First-principles data

| crystal | space group | method | result |
|---|---|---|---|
| Pd2Ti3Zr | P4mm | DFT (r2SCAN) | interband imaginary permittivity ε″ at 0.5 eV 58; interband imaginary permittivity ε″ at 0.75 eV 50; interband imaginary permittivity ε″ at 1 eV 38; interband imaginary permittivity ε″ at 1.25 eV 36; interband imaginary permittivity ε″ at 1.5 eV 38; interband imaginary permittivity ε″ at 2 eV 30 |
| Ga4Ni2RuSr | R-3m | DFT (r2SCAN) | interband imaginary permittivity ε″ at 3 eV 7.6; interband imaginary permittivity ε″ at 5 eV 8.8 |